CsLiPuCl5 in C2/c by r2SCAN+rVV10 => sizes of spin moments (with spin-orbit coupling, Pu) 4.55 μB, net spin moment (with spin-orbit coupling) 4.86 μB per formula unit
GaCrTaO6 in P42nm, tetragonal by r2SCAN+U => sizes of spin moments (with spin-orbit coupling, Cr) 1.77 μB, net spin moment (with spin-orbit coupling) 2.00 μB per formula unit
AmIF in P4/nmm, tetragonal by r2SCAN+rVV10 => sizes of spin moments (with spin-orbit coupling, Am) 6.12 μB
Ta4Mo3Cr in P4/mmm, tetragonal by r2SCAN meta-GGA => sizes of spin moments (with spin-orbit coupling, Cr) 1.01 μB, net spin moment (with spin-orbit coupling) 0.63 μB per formula unit
NaMoTeO6 in P-31c, trigonal by r2SCAN meta-GGA => sizes of spin moments (with spin-orbit coupling, Mo) 0.42 μB
Rb2VI5Br in Fmm2, orthorhombic by r2SCAN+U+rVV10 => sizes of spin moments (with spin-orbit coupling, V) 1.73 μB
CrIrBr6 in C2, monoclinic by r2SCAN+U+rVV10 => sizes of spin moments (with spin-orbit coupling, Cr) 2.92 μB, net spin moment (with spin-orbit coupling) 3.00 μB per formula unit
Ni14IrPt in Amm2, orthorhombic by r2SCAN meta-GGA => sizes of spin moments (with spin-orbit coupling, Ir) 0.48 μB, sizes of spin moments (with spin-orbit coupling, Pt) 0.25 μB, net spin moment (with spin-orbit coupling) 11.10 μB per formula unit